Yb₂CuOsO₆ (space group C2/m) by r²SCAN+U -> total magnetic moment per atom 0.00 μ_B/atom
In4CSeS (space group Imma) by r2SCAN meta-GGA -> calculated energy band gap 0.00 eV
Y₄GeO₈ (space group Pnma), Zr_Y, Wyckoff position 4c at (0.02, 0.25, 0.03), growth conditions giving the defect its lowest formation energy by r²SCAN with HSE06 band edges (remark: further charges may be stable) -> formation energy (charge +1, Fermi level at VBM) -2.85 eV
Mg₂HgZn₂Te₅ (space group R3m) by r2SCAN meta-GGA -> calculated minimum direct band gap 1.041 eV
LaH₂Cl (space group R-3m), free-standing 2D crystal, 2L by DFT-LDA -> calculated energy band gap 2.01 eV
Pb2Sb2O7 (space group Ima2) by r2SCAN meta-GGA -> largest component of the Pockels tensor 2.14 pm/V, maximum n³r 24.1 pm/V, maximum n³r/ε with ε along the applied field 1.07 pm/V
LaCuAsO (space group P4/nmm) by r2SCAN meta-GGA -> theoretical density 6.79 g/cm³, E_hull (compound itself excluded from the hull) -31 meV/atom, cohesion energy 5.32 eV/atom, N(E_F) 0.37 per eV per atom
CrPd4PtP (space group P4/mmm) by r2SCAN meta-GGA -> ΔE_f -0.41 eV/atom